{"formula": "Rb2BrF7", "sg": "C2/c", "xc": "r2SCAN shifted to the HSE06 gap", "absorption threshold for vertical transitions at α = 1 μm⁻¹ [eV]": 5.07, "computed optical absorption onset relative to Eg [eV]": 0.01, "absorption threshold for vertical transitions at α = 10 μm⁻¹ [eV]": 5.19, "direct absorption coefficient at 589 nm [per μm]": 0.00, "ideal solar conversion efficiency of a 0.5 micron thick PV cell without phonon-assisted absorption [%]": 0.0}
{"formula": "CoP2O6", "sg": "C2/c", "xc": "r2SCAN+U shifted to the HSE06 gap", "absorption threshold for vertical transitions at α = 1 μm⁻¹ [eV]": 5.04, "computed optical absorption onset relative to Eg [eV]": 0.13, "absorption threshold for vertical transitions at α = 10 μm⁻¹ [eV]": 7.22, "direct absorption coefficient at 589 nm [per μm]": 0.00, "ideal solar conversion efficiency of a 0.5 micron thick PV cell without phonon-assisted absorption [%]": 0.0}
{"formula": "Sm2Te4O11", "sg": "C2/c", "xc": "r2SCAN shifted to the HSE06 gap", "remark": "4f levels left out", "absorption threshold for vertical transitions at α = 1 μm⁻¹ [eV]": 4.80, "computed optical absorption onset relative to Eg [eV]": 0.15, "absorption threshold for vertical transitions at α = 10 μm⁻¹ [eV]": 4.91, "direct absorption coefficient at 589 nm [per μm]": 0.00, "ideal solar conversion efficiency of a 0.5 micron thick PV cell without phonon-assisted absorption [%]": 0.0}
{"formula": "CoCaF4", "sg": "Cmmm", "xc": "r2SCAN+U shifted to the HSE06 gap", "absorption threshold for vertical transitions at α = 1 μm⁻¹ [eV]": 6.53, "computed optical absorption onset relative to Eg [eV]": 1.32, "absorption threshold for vertical transitions at α = 10 μm⁻¹ [eV]": 7.53, "direct absorption coefficient at 589 nm [per μm]": 0.00, "ideal solar conversion efficiency of a 0.5 micron thick PV cell without phonon-assisted absorption [%]": 0.0}
{"formula": "TaPaBaO6", "sg": "P-31c", "xc": "r2SCAN shifted to the HSE06 gap + spin-orbit coupling", "absorption threshold for vertical transitions at α = 1 μm⁻¹ [eV]": 5.22, "computed optical absorption onset relative to Eg [eV]": 0.21, "absorption threshold for vertical transitions at α = 10 μm⁻¹ [eV]": 5.89, "direct absorption coefficient at 589 nm [per μm]": 0.00, "ideal solar conversion efficiency of a 0.5 micron thick PV cell without phonon-assisted absorption [%]": 0.0}
{"formula": "Mn2Fr3Br7", "sg": "I4/mmm", "xc": "r2SCAN+U+rVV10 shifted to the HSE06 gap", "absorption threshold for vertical transitions at α = 1 μm⁻¹ [eV]": 4.67, "computed optical absorption onset relative to Eg [eV]": 0.34, "absorption threshold for vertical transitions at α = 10 μm⁻¹ [eV]": 5.08, "direct absorption coefficient at 589 nm [per μm]": 0.00, "ideal solar conversion efficiency of a 0.5 micron thick PV cell without phonon-assisted absorption [%]": 0.0}
{"formula": "InIBr2", "sg": "C2/m", "xc": "r2SCAN+rVV10 shifted to the HSE06 gap", "absorption threshold for vertical transitions at α = 1 μm⁻¹ [eV]": 3.39, "computed optical absorption onset relative to Eg [eV]": 0.42, "absorption threshold for vertical transitions at α = 10 μm⁻¹ [eV]": 3.65, "direct absorption coefficient at 589 nm [per μm]": 0.00, "ideal solar conversion efficiency of a 0.5 micron thick PV cell without phonon-assisted absorption [%]": 1.6}
{"formula": "HfCl4", "sg": "C2/c", "xc": "r2SCAN+rVV10 shifted to the HSE06 gap", "absorption threshold for vertical transitions at α = 1 μm⁻¹ [eV]": 5.35, "computed optical absorption onset relative to Eg [eV]": 0.29, "absorption threshold for vertical transitions at α = 10 μm⁻¹ [eV]": 5.53, "direct absorption coefficient at 589 nm [per μm]": 0.00, "ideal solar conversion efficiency of a 0.5 micron thick PV cell without phonon-assisted absorption [%]": 0.0}
{"formula": "NiV2O6", "sg": "C2/m", "xc": "r2SCAN+U shifted to the HSE06 gap", "absorption threshold for vertical transitions at α = 1 μm⁻¹ [eV]": 3.71, "computed optical absorption onset relative to Eg [eV]": 0.04, "absorption threshold for vertical transitions at α = 10 μm⁻¹ [eV]": 4.14, "direct absorption coefficient at 589 nm [per μm]": 0.00, "ideal solar conversion efficiency of a 0.5 micron thick PV cell without phonon-assisted absorption [%]": 0.5}
{"formula": "PuKRbF6", "sg": "P-31c", "xc": "r2SCAN shifted to the HSE06 gap", "absorption threshold for vertical transitions at α = 1 μm⁻¹ [eV]": 6.96, "computed optical absorption onset relative to Eg [eV]": 2.96, "absorption threshold for vertical transitions at α = 10 μm⁻¹ [eV]": 7.51, "direct absorption coefficient at 589 nm [per μm]": 0.00, "ideal solar conversion efficiency of a 0.5 micron thick PV cell without phonon-assisted absorption [%]": 0.0}
{"formula": "C13H7CdNO5", "sg": "P-1", "xc": "r2SCAN+rVV10 shifted to the HSE06 gap", "absorption threshold for vertical transitions at α = 1 μm⁻¹ [eV]": 4.00, "computed optical absorption onset relative to Eg [eV]": 0.03, "absorption threshold for vertical transitions at α = 10 μm⁻¹ [eV]": 4.06, "direct absorption coefficient at 589 nm [per μm]": 0.00, "ideal solar conversion efficiency of a 0.5 micron thick PV cell without phonon-assisted absorption [%]": 0.0}
{"formula": "Ti6Ca2O11N2", "sg": "Cm", "xc": "r2SCAN shifted to the HSE06 gap", "absorption threshold for vertical transitions at α = 1 μm⁻¹ [eV]": 3.26, "computed optical absorption onset relative to Eg [eV]": 0.31, "absorption threshold for vertical transitions at α = 10 μm⁻¹ [eV]": 3.37, "direct absorption coefficient at 589 nm [per μm]": 0.00, "ideal solar conversion efficiency of a 0.5 micron thick PV cell without phonon-assisted absorption [%]": 2.3}
{"formula": "C15H19NO2", "sg": "P-1", "xc": "r2SCAN+rVV10 shifted to the HSE06 gap", "absorption threshold for vertical transitions at α = 1 μm⁻¹ [eV]": 5.76, "computed optical absorption onset relative to Eg [eV]": 0.02, "absorption threshold for vertical transitions at α = 10 μm⁻¹ [eV]": 5.84, "direct absorption coefficient at 589 nm [per μm]": 0.00, "ideal solar conversion efficiency of a 0.5 micron thick PV cell without phonon-assisted absorption [%]": 0.0}
{"formula": "Ca(VO)2(PO4)2·4H2O", "sg": "P1", "xc": "r2SCAN+U shifted to the HSE06 gap", "absorption threshold for vertical transitions at α = 1 μm⁻¹ [eV]": 3.99, "computed optical absorption onset relative to Eg [eV]": 0.22, "absorption threshold for vertical transitions at α = 10 μm⁻¹ [eV]": 6.54, "direct absorption coefficient at 589 nm [per μm]": 0.00, "ideal solar conversion efficiency of a 0.5 micron thick PV cell without phonon-assisted absorption [%]": 0.0}
{"formula": "TiNa2OS2", "sg": "P21/c", "xc": "r2SCAN shifted to the HSE06 gap", "absorption threshold for vertical transitions at α = 1 μm⁻¹ [eV]": 3.76, "computed optical absorption onset relative to Eg [eV]": 0.10, "absorption threshold for vertical transitions at α = 10 μm⁻¹ [eV]": 3.82, "direct absorption coefficient at 589 nm [per μm]": 0.00, "ideal solar conversion efficiency of a 0.5 micron thick PV cell without phonon-assisted absorption [%]": 0.4}
{"formula": "ZnLuCsSe3", "sg": "Cmcm", "xc": "r2SCAN+rVV10 shifted to the HSE06 gap", "absorption threshold for vertical transitions at α = 1 μm⁻¹ [eV]": 3.22, "computed optical absorption onset relative to Eg [eV]": 0.15, "absorption threshold for vertical transitions at α = 10 μm⁻¹ [eV]": 3.87, "direct absorption coefficient at 589 nm [per μm]": 0.00, "ideal solar conversion efficiency of a 0.5 micron thick PV cell without phonon-assisted absorption [%]": 2.4}